First-principles data

According to r²SCAN, NiIrPt6 in I4/mmm has an avg. Bader vol. (Ni) of 9.5 Å³, an avg. Bader vol. (Ir) of 15.0 Å³ and an avg. Bader vol. (Pt) of 15.5 Å³. According to r2SCAN+U, orthorhombic BiCe3O4Cl4 in Pmm2 has an avg. Bader vol. (Ce) of 18.1 Å³, an avg. Bader vol. (Bi) of 19.3 Å³, an avg. Bader vol. (O) of 12.5 Å³ and an avg. Bader vol. (Cl) of 26.5 Å³. According to r²SCAN, rhombohedral intermetallic Sc3Zn8Al in R3m has an avg. Bader vol. (Sc) of 12.3 Å³, an avg. Bader vol. (Zn) of 17.4 Å³ and an avg. Bader vol. (Al) of 17.9 Å³. At the r²SCAN level, Ni5GaBi in P4/mmm shows an avg. Bader vol. (Ni) of 12.1 Å³, an avg. Bader vol. (Ga) of 10.9 Å³ and an avg. Bader vol. (Bi) of 22.8 Å³. At the r²SCAN level, tetragonal intermetallic FePt4CuGa2 in P4/mmm shows an avg. Bader vol. (Fe) of 9.7 Å³, an avg. Bader vol. (Pt) of 18.2 Å³, an avg. Bader vol. (Cu) of 10.3 Å³ and an avg. Bader vol. (Ga) of 10.5 Å³. At the r2SCAN+rVV10 level, monoclinic strontium arsenide (SrAs2) in P2_1/m shows an avg. Bader vol. (Sr) of 19.0 Å³ and an avg. Bader vol. (As) of 28.7 Å³. At the r²SCAN level, cubic tungsten nitride (WN2) in Fd-3m shows an avg. Bader vol. (W) of 13.3 Å³ and an avg. Bader vol. (N) of 21.2 Å³. At the r²SCAN level, HfTiAs2Te2 in Imm2 shows an avg. Bader vol. (Hf) of 13.9 Å³, an avg. Bader vol. (Ti) of 10.7 Å³, an avg. Bader vol. (As) of 23.2 Å³ and an avg. Bader vol. (Te) of 28.7 Å³. According to r²SCAN, orthorhombic intermetallic Co4Ni3Pt in Pmma has an avg. Bader vol. (Co) of 10.4 Å³, an avg. Bader vol. (Ni) of 10.9 Å³ and an avg. Bader vol. (Pt) of 16.8 Å³. According to r²SCAN, tetragonal intermetallic Ni9GaAl2 in P4/mmm has an avg. Bader vol. (Ni) of 12.4 Å³, an avg. Bader vol. (Ga) of 10.9 Å³ and an avg. Bader vol. (Al) of 5.0 Å³. At the r²SCAN level, Sc3RhGa3Ge2 in P-62m shows an avg. Bader vol. (Sc) of 11.6 Å³, an avg. Bader vol. (Rh) of 21.5 Å³, an avg. Bader vol. (Ga) of 16.5 Å³ and an avg. Bader vol. (Ge) of 24.7 Å³. According to r²SCAN, hexagonal terbium manganese copper phosphide (Tb2Mn3Cu9P7) in P-6 has an avg. Bader vol. (Tb) of 15.8 Å³, an avg. Bader vol. (Mn) of 11.1 Å³, an avg. Bader vol. (Cu) of 11.7 Å³ and an avg. Bader vol. (P) of 18.2 Å³. According to r²SCAN, tetragonal yttrium magnesium selenide (Y2MgSe3) in I4/mmm has an avg. Bader vol. (Y) of 16.2 Å³, an avg. Bader vol. (Mg) of 6.4 Å³ and an avg. Bader vol. (Se) of 33.0 Å³. According to r²SCAN, orthorhombic intermetallic Mg3FeRh4 in Pmmm has an avg. Bader vol. (Mg) of 5.0 Å³, an avg. Bader vol. (Fe) of 10.9 Å³ and an avg. Bader vol. (Rh) of 22.2 Å³. According to r2SCAN+rVV10, tetragonal intermetallic Ba2Pd4SnBi3 in P-4m2 has an avg. Bader vol. (Ba) of 26.8 Å³, an avg. Bader vol. (Pd) of 23.2 Å³, an avg. Bader vol. (Sn) of 25.0 Å³ and an avg. Bader vol. (Bi) of 27.9 Å³. At the r2SCAN+U level, monoclinic BaMn2P2O8 in C2 shows an avg. Bader vol. (Ba) of 25.4 Å³, an avg. Bader vol. (Mn) of 12.2 Å³, an avg. Bader vol. (P) of 2.8 Å³ and an avg. Bader vol. (O) of 17.1 Å³.